DFT results

cubic barium tin oxide (space group Pm-3m) by PW91 → cell volume V 72.87 Å³, number of formula units Z 1
hexagonal NiSn (space group P63/mmc) by r²SCAN+rVV10 → unit cell volume 67.24 Å³, number of formula units Z 2, volume per atom 16.81 Å³
hexagonal Ta2AlN3 (space group P-6) by MACE-MPA-0 (machine-learned potential) → volume of the unit cell 64.53 Å³, number of formula units Z 1, volume per atom 10.75 Å³
hexagonal ScPd5 (space group P-62m) by DFT (r2SCAN) → conventional cell volume (6 atoms) 92.94 Å³
rhombohedral TiTaN3 (space group R-3) by DFT (r2SCAN) → conventional cell volume (hexagonal axes) 330.6 Å³, number of atoms in the cell 30
orthorhombic YSc4AlN6 (space group Pmmm) by DFT (r2SCAN) → conventional cell volume 137.9 Å³, number of formula units Z 1
monoclinic Fe7TaO12 (space group Cc) by DFT (r2SCAN) → volume of the unit cell (80 atoms) 832.0 Å³
triclinic SnWO3 (space group P1) by r²SCAN+rVV10 → unit cell volume 1177 Å³, number of formula units Z 16